When P6₃/mmc Mg(0001) on a P6₃/mmc Ru(0001) substrate is calculated with r2SCAN+rVV10, the ideal work of separation is 3.04 J m⁻², the d_min (film–substrate) is 2.59 angstrom and the Φ(Mg) − Φ(Ru) is -1.28 eV.

We ran r²SCAN on HfMnAl (space group No. 74) and found that its stiffness coefficient c11 is 229 GPa, its stiffness coefficient c12 is 41.5 GPa, its stiffness coefficient c13 is 54.2 GPa, its stiffness coefficient c22 is 246 GPa, its stiffness coefficient c23 is 47.7 GPa and its stiffness coefficient c33 is 212 GPa.

We ran GGA-PBEsol on ZrNiAl (101̄0) (space group No. 189) (d_slab = 11.8 Å) and found that its surface energy σ is 2.32 J m⁻².

When TiTa₂Be₉ (space group No. 166) is calculated with r²SCAN, the Bader volume averaged over Ti sites is 11.1 Å3, the Bader volume averaged over Ta sites is 17.4 Å3 and the Bader volume averaged over Be sites is 8.8 Å3.